Formula, Symmetry, Method, Net moment [μB per formula unit]
SrNbWTe5 (strontium niobium tungsten telluride), "Pm, monoclinic", r2SCAN, 0.23
K2LaUTe4 (potassium lanthanum uranium telluride), "P2/m, monoclinic", r2SCAN+rVV10, 3.00
Ag2Hg2GeO5, P2/c, r2SCAN+rVV10, 0.00
CsLiCoF4, P4/mmm, HSE03, 0.00
RbYO2, R-3m, PBE, 0.00
Ge3SiTe5, "P2_1/c, monoclinic", r2SCAN, 0.00
V6Bi, P4/nmm, r2SCAN, 0.00
Na2Sn2Se3, I213, r2SCANh, 0.00
La-Pt-Cu compound La4PtCu3, "Pmm2, orthorhombic", r2SCAN, 0.27
Ti2CoNiIr2Ga2, "P-4m2, tetragonal", r2SCAN, 0.00
MgB2C2, Cmce, r2SCAN, 0.00
YbCdGe (ytterbium cadmium germanide), "P-62m, hexagonal", r2SCAN, 0.00